IrIn6 in P4/mmm; DFT-r2SCAN; total magnetic moment 0.00 μB/formula unit
MgInF<sub>3</sub> in R-3; r²SCAN+rVV10; magnetic moment 0.00 μB/formula unit
MgV<sub>4</sub>W<sub>5</sub> in P4/mmm; DFT-r2SCAN (remark: the magnetic order is undecided); magnetic moment 1.15 μB per formula unit
RuOI2 in Immm; r²SCAN+rVV10; M<sub>tot</sub> 0.00 μB per formula unit
RbNiO<sub>2</sub> in Pna2<sub>1</sub>; r²SCANh; total spin moment 0.00 μB per formula unit
Ba<sub>8</sub>CaY<sub>3</sub>Cu<sub>12</sub>O<sub>24</sub> in C2/m; r²SCAN+U; magnetic moment per formula unit 0.00 μB
CaMgNH in Pmmn; DFT-r2SCAN; net magnetic moment 0.00 μB per formula unit
Co4SnSb12 in Im-3; DFT-r2SCAN; magnetic moment 0.00 μB per formula unit
LiY<sub>2</sub>RuO<sub>6</sub> in C2/m; WC (remark: another spin order may be lower); magnetic moment per formula unit 3.0 μB
L10 iron palladium in P4/mmm; DFT-PBEsol; total magnetic moment per formula unit 3.26 μB
Ir<sub>2</sub>TiSi in P6<sub>3</sub>/mmc; DFT-r2SCAN; total spin moment 0.00 μB per formula unit
Li2BaSiTe4 in I-42m; HSE06+D3; magnetic moment 0.00 μB per formula unit
BaNbS3 in P63/mmc; DFT-r2SCAN; net moment 0.00 μB/formula unit
Co<sub>2</sub>Ni<sub>3</sub>Cu<sub>2</sub> in Cm; vdW-DF-C09 (remark: another spin order may be lower); M<sub>tot</sub> 4.80 μB per formula unit
Rh<sub>8</sub>Sn in I4/mmm; DFT-r2SCAN (remark: the magnetic order is undecided); net moment 2.07 μB/formula unit
indium(III) arsenide; HSEsol; total spin moment 0.00 μB per formula unit
CuRhS<sub>2</sub> in P3m1; DFT-r2SCAN; total magnetic moment per formula unit 0.00 μB
CuAuF<sub>5</sub> in C2/c; r²SCAN+rVV10; magnetic moment per formula unit 0.00 μB
UGa2 in P6/mmm; DFT-r2SCAN; total magnetic moment per formula unit 0.00 μB
CsCl-type iron monoaluminide; DFT-PBE (remark: other calculations of this phase find no net moment); net magnetic moment 0.70 μB per formula unit
BaPtAsO<sub>6</sub> in P312; DFT-r2SCAN; net moment per formula unit 1.00 μB
LiMn<sub>2</sub>S<sub>4</sub> in Fd-3m; DFT-r2SCAN (remark: other calculations of this phase find no net moment); magnetic moment 6.98 μB per formula unit
NiPo<sub>2</sub>Cl in R-3m; DFT-r2SCAN; magnetic moment per formula unit 0.00 μB
Ti2Ni2Sn in P42/mnm; DFT-r2SCAN; net magnetic moment 0.00 μB/formula unit